According to the study of adsorption in BEEF-vdW (on RPBE's structures), the (10-11) facet of Ni2PdSi4 (nickel palladium silicide) in R-3m has a σ_BEEF-vdW(ΔE_ads(H)) of 0.11 eV, a standard deviation σ_BEEF of the binding energy of adsorbed CO of 0.16 eV and a Bayesian error estimate (BEEF-vdW) for the difference in hydrogen and CO adsorption energies of 0.22 eV.